Computed values

When Cd₅HgS₅Se (Cm) is calculated with PET-OMat-S+D3(BJ) (machine-learned potential), the volume of the conventional unit cell is 621.7 Å³ and the number of atoms in the cell is 24.

We ran HSE12+SOC on CdZn₃Se₄ (P-4m2) and found that its volume of the conventional unit cell is 195.2 Å³, its number of formula units Z is 1 and its volume per atom is 24.40 Å³.

We ran r²SCAN on Li2CaAu3 (P63/mmc) and found that its volume of the conventional unit cell is 224.0 Å³ and its number of atoms in the cell is 12.

When KBaIrP₂ (Cmcm) is calculated with PBE, the volume of the conventional unit cell is 519.6 Å³ and the number of atoms in the cell is 20.

When Y₂AlN₃ (Immm) is calculated with optB86b-vdW, the volume of the conventional unit cell (Z = 2) is 152.3 Å³.

We ran r²SCAN on TiNb3V7Mo (P3m1) and found that its volume of the conventional unit cell (12 atoms) is 182.5 Å³.

When VMoPt₄ (Pmmm) is calculated with r²SCAN, the volume of the conventional unit cell is 88.85 Å³ and the number of atoms in the cell is 6.

When cubic perovskite SnTiO₃ is calculated with MACE-MPA-0 (machine-learned potential), the volume of the conventional unit cell is 61.33 Å³ and the number of atoms in the cell is 5.

We ran PBE on hafnium silicate (C2) and found that its volume of the conventional unit cell (Z = 4) is 569.6 Å³ and its volume per atom is 23.73 Å³.

When Mg₂LaTaO₆ (R-3) is calculated with r²SCAN, the volume of the conventional unit cell (hexagonal axes) is 385.8 Å³ and the number of atoms in the cell is 30.

We ran PET-MAD-S 1.6 (machine-learned potential) on NaSbTe2 (C2/m) and found that its volume of the conventional unit cell (8 atoms) is 254.2 Å³ and its volume per atom is 31.77 Å³.

We ran SevenNet-l3i5 (machine-learned potential) on Ca₄YIn₅ (P4/mmm) and found that its volume of the conventional unit cell (10 atoms) is 286.2 Å³.